compound & symmetry & system & functional & result \\
\hline
TaWSe4 & P-6m2 & neutral F interstitial, 24-atom cell, from the pure elements & rev-vdW-DF2 & formation energy -1.08 eV \\
Pm-3m RuAl(110) on F-43m CdSe(110) & - & - & r²SCAN+rVV10 & shortest distance across 2.50 Å; interface dipole 0.34 eV \\
(010) Ba$_4$Sb$_2$SiSe$_{11}$ surface & #36 & Se termination above Se and, on the other side, Si termination above 2 Se and Se & r²SCAN+rVV10 & mean surface energy 0.49 J/m²; mean tensile surface stress averaged over directions 0.5 N/m \\
ZnSc$_2$O$_4$ (zinc scandium oxide) & #227 & point defect $\mathrm{Va_{Sc}}$, at the defect's most favorable μ limit & r²SCAN with HSE06 band edges & formation energy with Fermi level at valence band top (charge +1) 4.34 eV; formation energy with Fermi level at valence band top (charge -2) 7.91 eV; formation energy with Fermi level at valence band top (charge -3) 9.86 eV \\
KCdIn$_6$ intermetallic & #123 & - & r²SCAN & states at the Fermi level per eV per atom of its element (Cd 4d) 0.006; states at the Fermi level per eV per atom of its element (In 5s) 0.053; states at the Fermi level per eV per atom of its element (In 5p) 0.30 \\
Ag$_5$ZnGa intermetallic & #123 & - & r²SCAN & absorption of a small sphere in water (400 to 700 nm) 32 μm²/μm³; absorption of a small sphere in water (700 to 1350 nm) 1.2 μm²/μm³ \\
PdNiAu$_6$ intermetallic & #139 & biaxially strained by -1% in the (001) plane & EAM (force field) & energy relative to the unstrained cell 1.006 meV/atom; mean in-plane stress, positive in tension -1.039 GPa \\
Sr$_3$PtGa$_3$ intermetallic & #12 & - & r²SCAN & nearest neighbours (Pt–Ga) 2.54 Å; nearest neighbours (Ga–Ga) 2.73 Å; nearest neighbours (Sr–Ga) 3.25 Å \\